DFT results

r2SCAN + spin-orbit coupling run on monoclinic LaCuTeS in P21/c (remark: The undoped crystal's own electrons and holes change the coefficient by 10 μV/K or more up to 10¹⁸ per cm³ at 600 K and up to 10¹⁹ at 900 K, and the second set's often at heavier doping and lower temperature too. Those values hang on the gap, and on giving electrons and holes the same relaxation time. r2SCAN usually makes a gap too narrow. HSE06 gives these bands a gap of 0.87 eV) finished: intrinsic carrier concentration at 300 K = 2.9e+14 per cm³, intrinsic carrier concentration at 600 K = 1.8e+17 per cm³, intrinsic carrier concentration at 900 K = 2.3e+18 per cm³
r2SCAN + spin-orbit coupling run on monoclinic TeSe4 in Cc (remark: The undoped crystal's own electrons and holes change the coefficient by 10 μV/K or more up to 10¹⁸ per cm³ at 600 K and up to 10¹⁹ at 900 K, and the second set's often at heavier doping and lower temperature too. Those values hang on the gap, and on giving electrons and holes the same relaxation time. r2SCAN usually makes a gap too narrow. HSE06 gives these bands a gap of 1.09 eV) finished: intrinsic carrier concentration at 600 K = 2.2e+17 per cm³, intrinsic carrier concentration at 900 K = 4.1e+18 per cm³
r2SCAN + spin-orbit coupling run on monoclinic Ca2N2F in C2/c (remark: The undoped crystal's own electrons and holes change the coefficient by 10 μV/K or more up to 10²¹ per cm³ at 300 K, up to 10²¹ at 600 K and up to 10²¹ at 900 K, and the second set's often at heavier doping and lower temperature too. Those values, of which some even have their sign reversed, hang on the overlap, and on giving electrons and holes the same relaxation time. r2SCAN can close a real gap. HSE06 gives these bands no gap) finished: intrinsic carrier concentration at 300 K = 3.1e+21 per cm³, intrinsic carrier concentration at 600 K = 3.1e+21 per cm³, intrinsic carrier concentration at 900 K = 3.1e+21 per cm³
r2SCAN + spin-orbit coupling run on orthorhombic AgTaS3 in Cmcm (remark: The undoped crystal's own electrons and holes change the coefficient by 10 μV/K or more up to 10¹⁹ per cm³ at 300 K, up to 10²⁰ at 600 K and up to 10²⁰ at 900 K, and the second set's often at heavier doping and lower temperature too. Those values hang on the gap, and on giving electrons and holes the same relaxation time. r2SCAN usually makes a gap too narrow. HSE06 gives these bands a gap of 0.41 eV) finished: intrinsic carrier concentration at 300 K = 6.3e+18 per cm³, intrinsic carrier concentration at 600 K = 2.2e+19 per cm³, intrinsic carrier concentration at 900 K = 4.5e+19 per cm³
HSE06 + spin-orbit coupling run on triclinic PdAu2F6 in P-1 finished: intrinsic carrier concentration at 900 K = 7.6e+15 per cm³
r2SCAN + spin-orbit coupling run on BaSb3 in C2/m (remark: The undoped crystal's own electrons and holes change the coefficient by 10 μV/K or more up to 10²⁰ per cm³ at 300 K, up to 10²⁰ at 600 K and up to 10²¹ at 900 K, and the second set's often at heavier doping and lower temperature too. Those values, of which some even have their sign reversed, hang on the overlap, and on giving electrons and holes the same relaxation time. r2SCAN can close a real gap. HSE06 gives these bands no gap) finished: intrinsic carrier concentration at 300 K = 2.9e+20 per cm³, intrinsic carrier concentration at 600 K = 3.1e+20 per cm³, intrinsic carrier concentration at 900 K = 3.6e+20 per cm³
HSE06 + spin-orbit coupling run on cubic In4As3P in P-43m finished: intrinsic carrier concentration at 600 K = 2.3e+16 per cm³, intrinsic carrier concentration at 900 K = 2.9e+17 per cm³
r2SCAN + spin-orbit coupling run on K3MnCrO8 in R3m (remark: The undoped crystal's own electrons and holes change the coefficient by 10 μV/K or more up to 10¹⁹ per cm³ at 900 K, and the second set's often at heavier doping and lower temperature too. Those values hang on the gap, and on giving electrons and holes the same relaxation time. r2SCAN usually makes a gap too narrow. HSE06 gives these bands a gap of 2.05 eV) finished: intrinsic carrier concentration at 600 K = 1e+17 per cm³, intrinsic carrier concentration at 900 K = 5.4e+18 per cm³
HSE06 + spin-orbit coupling run on tetragonal ZrGeTe in P4/nmm finished: intrinsic carrier concentration at 300 K = 7.5e+20 per cm³, intrinsic carrier concentration at 600 K = 7.8e+20 per cm³, intrinsic carrier concentration at 900 K = 8.3e+20 per cm³
r2SCAN + spin-orbit coupling run on tetragonal SmIrSi3 in I4mm (remark: The undoped crystal's own electrons and holes change the coefficient by 10 μV/K or more up to 10²¹ per cm³ at 300 K, up to 10²¹ at 600 K and up to 10²¹ at 900 K, and the second set's often at heavier doping and lower temperature too. Those values hang on the overlap, and on giving electrons and holes the same relaxation time. In the DFT code and without spin-orbit coupling, HSE06 gives these bands no gap) finished: intrinsic carrier concentration at 300 K = 3.3e+21 per cm³, intrinsic carrier concentration at 600 K = 3.4e+21 per cm³, intrinsic carrier concentration at 900 K = 3.4e+21 per cm³
r2SCAN + spin-orbit coupling run on Pu2C3-type Y2C3 (remark: The undoped crystal's own electrons and holes change the coefficient by 10 μV/K or more up to 10²¹ per cm³ at 300 K, up to 10²¹ at 600 K and up to 10²¹ at 900 K, and the second set's often at heavier doping and lower temperature too. Those values, of which some even have their sign reversed, hang on the overlap, and on giving electrons and holes the same relaxation time. r2SCAN can close a real gap. HSE06 gives these bands no gap) finished: intrinsic carrier concentration at 300 K = 4.9e+20 per cm³, intrinsic carrier concentration at 600 K = 7.3e+20 per cm³, intrinsic carrier concentration at 900 K = 1e+21 per cm³
HSE06 + spin-orbit coupling run on monoclinic Ba2ZrTaS6 in P21/c finished: intrinsic carrier concentration at 300 K = 1.8e+21 per cm³, intrinsic carrier concentration at 600 K = 1.8e+21 per cm³, intrinsic carrier concentration at 900 K = 1.8e+21 per cm³